{"formula": "Cs2HfGe3O9", "sg": "P63/m, #176", "xc": "r2SCAN", "isochoric heat capacity CV at T = 50 K [J/(mol K)]": 82, "isochoric heat capacity CV at T = 100 K [J/(mol K)]": 154, "isochoric heat capacity CV at T = 200 K [J/(mol K)]": 240, "isochoric heat capacity CV at T = 298 K [J/(mol K)]": 286, "isochoric heat capacity CV at T = 600 K [J/(mol K)]": 344, "isochoric heat capacity CV at T = 1000 K [J/(mol K)]": 362}
{"formula": "Sr2CoCuSn4", "sg": "Amm2", "xc": "r2SCAN", "energy above the convex hull [meV per atom]": 56, "cohesive energy per atom [eV/atom]": 3.56, "Fermi-level density of states [per eV per atom]": 0.40, "γ_band [mJ/(mol K²)]": 7.60, "density [g/cm3]": 6.35, "ΔHf (incl. SOC) [eV/atom]": -0.404}
{"formula": "In6Se3S2", "sg": "R-3m, #166", "xc": "r²SCAN+rVV10", "isochoric heat capacity CV at T = 50 K [J/(mol K)]": 139, "isochoric heat capacity CV at T = 100 K [J/(mol K)]": 220, "isochoric heat capacity CV at T = 200 K [J/(mol K)]": 258, "isochoric heat capacity CV at T = 298 K [J/(mol K)]": 267, "isochoric heat capacity CV at T = 600 K [J/(mol K)]": 273, "isochoric heat capacity CV at T = 1000 K [J/(mol K)]": 274}
{"formula": "Ag9In4 with copper occupying 4 out of 36 silver sites and zinc occupying 3 out of 16 indium sites", "xc": "r2SCAN", "volume change on formation from the elements [%]": -5.64, "heat of formation (ΔH_form) [eV/atom]": -0.0452, "energy above competing phases [eV/atom]": 0.012}
{"formula": "SrCuSb", "sg": "P63/mmc", "xc": "r²SCAN+rVV10", "vibrational contribution to the entropy at 50 K [J/(mol K)]": 16.5, "vibrational contribution to the entropy at 100 K [J/(mol K)]": 49.2, "vibrational contribution to the entropy at 200 K [J/(mol K)]": 94.2, "vibrational contribution to the entropy at 298 K [J/(mol K)]": 122.7, "vibrational contribution to the entropy at 600 K [J/(mol K)]": 174.3, "vibrational contribution to the entropy at 1000 K [J/(mol K)]": 212.4}
{"formula": "HfTaWMo", "sg": "Pm", "xc": "PBEsol+DMFT", "Sommerfeld constant [mJ/(mol K²)]": 9.824}
{"formula": "NbNi2Rh", "sg": "Pmmn, #59", "xc": "r2SCAN", "energy above the convex hull [meV per atom]": 4, "cohesive energy per atom [eV/atom]": 5.67, "Fermi-level density of states [per eV per atom]": 0.36, "γ_band [mJ/(mol K²)]": 3.44, "density [g/cm3]": 10.09}
{"formula": "Ti6AuIn", "sg": "Pm-3, #200", "case": "P = 1.5 GPa", "xc": "PBEsol+DMFT", "Sommerfeld constant [mJ/(mol K²)]": 27.472}
{"formula": "SrZnGa", "sg": "Imm2, #44", "xc": "r2SCAN", "energy above the convex hull [meV per atom]": 0.0, "cohesive energy per atom [eV/atom]": 2.46, "Fermi-level density of states [per eV per atom]": 0.40, "γ_band [mJ/(mol K²)]": 2.85, "density [g/cm3]": 5.24}
{"formula": "KLiN2H4S2O6", "sg": "P21, #4", "xc": "r2SCAN", "isochoric heat capacity CV at T = 50 K [J/(mol K)]": 58, "isochoric heat capacity CV at T = 100 K [J/(mol K)]": 106, "isochoric heat capacity CV at T = 200 K [J/(mol K)]": 170, "isochoric heat capacity CV at T = 298 K [J/(mol K)]": 218, "isochoric heat capacity CV at T = 600 K [J/(mol K)]": 301, "isochoric heat capacity CV at T = 1000 K [J/(mol K)]": 342}
{"formula": "Mn2Zn5", "sg": "C2/c, #15", "xc": "r2SCAN", "energy above the convex hull [meV per atom]": 41, "cohesive energy per atom [eV/atom]": 2.03, "Fermi-level density of states [per eV per atom]": 0.39, "γ_band [mJ/(mol K²)]": 6.44, "density [g/cm3]": 7.33}
{"formula": "Ca3Zn2As4", "sg": "C2/m, #12", "xc": "r2SCAN", "energy above the convex hull [meV per atom]": 20, "cohesive energy per atom [eV/atom]": 3.30, "Fermi-level density of states [per eV per atom]": 0.11, "γ_band [mJ/(mol K²)]": 2.25, "density [g/cm3]": 4.57}
{"formula": "BiCdSe2I", "sg": "C2/m", "xc": "r²SCAN+rVV10", "isochoric heat capacity CV at T = 50 K [J/(mol K)]": 68.5, "isochoric heat capacity CV at T = 100 K [J/(mol K)]": 102.5, "isochoric heat capacity CV at T = 200 K [J/(mol K)]": 118.5, "isochoric heat capacity CV at T = 298 K [J/(mol K)]": 121.5, "isochoric heat capacity CV at T = 600 K [J/(mol K)]": 124.0, "isochoric heat capacity CV at T = 1000 K [J/(mol K)]": 124.5}
{"formula": "Mg2Ga5Al2", "sg": "P-1, #2", "xc": "r2SCAN", "energy above the convex hull [meV per atom]": 145, "cohesive energy per atom [eV/atom]": 2.72, "Fermi-level density of states [per eV per atom]": 0.34, "γ_band [mJ/(mol K²)]": 7.11, "density [g/cm3]": 4.43}
{"formula": "CaAu8Sn3", "sg": "R3m", "xc": "r2SCAN", "energy above the convex hull [meV per atom]": 112, "cohesive energy per atom [eV/atom]": 3.44, "Fermi-level density of states [per eV per atom]": 0.28, "γ_band [mJ/(mol K²)]": 7.8, "density [g/cm3]": 13.13, "ΔHf (incl. SOC) [eV/atom]": -0.173}
{"formula": "LiSc3Pd4", "sg": "Im-3m, #229", "xc": "PET-OMAD-S (machine-learned potential)", "mean coefficient of linear thermal expansion at T = 300 K [ppm/°C]": 15.53, "Grüneisen γ(300 K)": 2.015, "CP(T = 300 K) [J/(mol K)]": 192.72, "standard entropy at 298.15 K [J/(mol K)]": 292.48}